First-principles data

compound  symmetry  method  remark  result  experiment
HfTe2 (hafnium ditelluride)  P63mc, hexagonal  r2SCAN+rVV10  -  Hf-site V_zz -10.1 ×10²¹ V/m²; asymmetry parameter of the electric field gradient at Hf 0.00; size of the Hf NMR quadrupolar coupling C_Q 819 MHz; highest zero-field quadrupole resonance frequency of the Hf nuclei 176 MHz  -
C4H20MnN4Te2  C2/c, monoclinic  r2SCAN+rVV10  -  valence-band separation E_v1 − E_v2 within the VBM spin channel 0.22 eV  -
LaRh2GeBi  P4/nmm, tetragonal  r2SCAN  -  C11 177 GPa; C12 74.7 GPa; C13 99.0 GPa; C33 166 GPa; C44 44.2 GPa; C66 20.6 GPa  -
ReO3-type tungsten trioxide  -  r2SCAN  -  K/G 1.86; compressional wave velocity 7.91 km s⁻¹; speed of sound (transverse waves) 4.43 km s⁻¹; mean acoustic wave velocity 4.93 km s⁻¹; Debye temp. 614 K; κ_min 1.6 W/(m K)  WO3 (phase not stated): Debye temperature 380 K (1 to 55 K, calorimetric, heat capacity)
AgSbO3/KNbO3, (001) orientation, at the in-plane lattice constant of SrTiO3  -  a dielectric-dependent hybrid + spin-orbit coupling  -  valence band lineup (AgSbO3 measured from KNbO3) 0.630 eV; calculated band gap of AgSbO3 0.999 eV; calculated band gap of KNbO3 2.983 eV  -
Mg30ZnCrO32  P4/mmm, tetragonal  r2SCAN+U  -  m_e* in the ab plane 3.0 m0; m_e* along c 9.1 m0  -
Sc4NTe3  Cmmm, orthorhombic  r2SCAN  metallic, and in good metals electrons carry most of the heat  K/G 1.75; compressional wave velocity 5.00 km s⁻¹; speed of sound (transverse waves) 2.85 km s⁻¹; mean acoustic wave velocity 3.17 km s⁻¹; Debye temp. 338 K; κ_min 0.76 W/(m K)  -
In5Bi  R32, rhombohedral  r2SCAN  -  bismuth 6p occupation number per atom 3.0; Bi 6p-band center vs. E_F (occupied states) -2.78 eV  -